crystal & symmetry & theory & result \\
\hline
monoclinic Ca$_{2}$LaNbO$_{6}$ & C2/m, monoclinic & vdW-DF2 & cell volume 305.6 Å³; number of formula units Z 2 \\
tetragonal SrRu$_{2}$Si$_{2}$ & I4/mmm, tetragonal & DFT (PBE) & cell volume 184.8 Å³; number of atoms in the cell 10 \\
VCrB2 & Amm2 & r2SCAN+rVV10 & volume of the unit cell (Z = 2) 68.27 Å³; volume per atom 8.534 Å³ \\
orthorhombic AlCrVTe$_{4}$ & Pmc2$_{1}$, orthorhombic & DFT (r2SCAN) & volume of the unit cell (Z = 2) 394.1 Å³ \\
Cd2HgZnTe4 & Amm2 & DFT (PBEsol) & volume of the conventional unit cell 521.6 Å³; number of formula units Z 2; volume per atom 32.60 Å³ \\
Cu3Au-type PtCu$_{3}$ & - & vdW-DF-cx & volume of the unit cell 49.88 Å³; number of atoms in the cell 4; volume per atom 12.47 Å³ \\
orthorhombic ordered Sn$_{0.25}$Ge$_{0.75}$S & Pmmm, orthorhombic & PET-MAD-S 1.6 (machine-learned potential) & cell volume V (8 atoms) 169.3 Å³; volume per atom 21.16 Å³ \\
hexagonal Rh$_{2}$GaPb & P6$_{3}$/mmc, hexagonal & DFT (r2SCAN) & unit-cell volume 139.0 Å³; number of formula units Z 2; volume per atom 17.38 Å³ \\
γ-Si3N4 & Fd-3m & vdW-DF & volume of the conventional unit cell 485.8 Å³; number of atoms in the cell 56 \\
trigonal Hg$_{2}$Mg$_{4}$SeTe$_{5}$ & P3m1, trigonal & MACE-MPA-0 (machine-learned potential) & unit cell volume 414.2 Å³; number of formula units Z 1; volume per atom 34.52 Å³ \\
Bi2WO6 & Aea2 & DFT (r2SCAN) & unit-cell volume 502.6 Å³; number of atoms in the cell 36 \\
Li3Ti3V5Co8Si8 & Pmm2 & DFT (r2SCAN) & conventional cell volume (Z = 1) 334.0 Å³ \\